compound & symmetry & functional & result \\
\hline
chrysene (C₁₈H₁₂) & - & r2SCAN+rVV10 shifted to the HSE06 gap & refractive index at long wavelengths 2.02; electronic permittivity 4.08; refractive index at 589 nm 2.16; birefringence at long wavelengths 0.692; birefringence at 589 nm 0.880; Abbe number 8.5 \\
GePoO4 & I41/amd & r2SCAN shifted to the HSE06 gap with spin–orbit coupling & refractive index at long wavelengths 2.28; electronic permittivity 5.22; refractive index at 589 nm 2.40; birefringence at long wavelengths 0.044; birefringence at 589 nm 0.025; Abbe number 14 \\
BaCa2RhO5 & Immm & r2SCAN shifted to the HSE06 gap & refractive index at long wavelengths 2.90; electronic permittivity 8.40; birefringence at long wavelengths 1.782; birefringence at 589 nm 0.877; onset of direct absorption at 1 per μm 1.60 eV \\
KPbYBr6 & P-31c & r2SCAN shifted to the HSE06 gap with spin–orbit coupling & refractive index at long wavelengths 1.89; electronic permittivity 3.58; refractive index at 589 nm 1.96; birefringence at long wavelengths 0.055; birefringence at 589 nm 0.067; Abbe number 18 \\
C22H30CoN12O8 & P-1 & r2SCAN+rVV10 shifted to the HSE06 gap & refractive index at long wavelengths 1.66; electronic permittivity 2.76; refractive index at 589 nm 1.68; birefringence at long wavelengths 0.222; birefringence at 589 nm 0.233; Abbe number 43 \\
KCsS & Pnma & r2SCAN+rVV10 shifted to the HSE06 gap & refractive index at long wavelengths 1.90; electronic permittivity 3.61; refractive index at 589 nm 1.97; birefringence at long wavelengths 0.016; birefringence at 589 nm 0.021; Abbe number 16 \\
Cr₃GaLi₄O₈ & P2/m & r2SCAN+U shifted to the HSE06 gap & refractive index at long wavelengths 1.96; electronic permittivity 3.85; refractive index at 589 nm 2.00; birefringence at long wavelengths 0.121; birefringence at 589 nm 0.132; Abbe number 40 \\
NbLuN₂ & P6₃/mmc & r2SCAN shifted to the HSE06 gap & refractive index at long wavelengths 4.02; electronic permittivity 16.2; refractive index at 589 nm 5.11; birefringence at long wavelengths 0.636; birefringence at 589 nm 0.754; onset of direct absorption at 1 per μm 0.75 eV \\
VSnMg₃₀O₃₂ & P4/mmm & r2SCAN+U shifted to the HSE06 gap & refractive index at long wavelengths 1.79; electronic permittivity 3.22; refractive index at 589 nm 1.84; birefringence at long wavelengths 0.000; birefringence at 589 nm 0.000; Abbe number 22 \\
ZrPbCa₂O₆ & R3 & r2SCAN shifted to the HSE06 gap & refractive index at long wavelengths 2.04; electronic permittivity 4.17; refractive index at 589 nm 2.10; birefringence at long wavelengths 0.043; birefringence at 589 nm 0.047; Abbe number 23 \\
VK₂Cs₃F₉ & C2/m & r2SCAN+U shifted to the HSE06 gap & refractive index at long wavelengths 1.49; electronic permittivity 2.23; refractive index at 589 nm 1.51; birefringence at long wavelengths 0.011; birefringence at 589 nm 0.012; Abbe number 62 \\
ordered MgTe₀.₅Se₀.₅ & R3̄m & r2SCAN shifted to the HSE06 gap & refractive index at long wavelengths 2.62; electronic permittivity 6.85; refractive index at 589 nm 2.84; birefringence at long wavelengths 0.015; birefringence at 589 nm 0.067; onset of direct absorption at 1 per μm 2.32 eV \\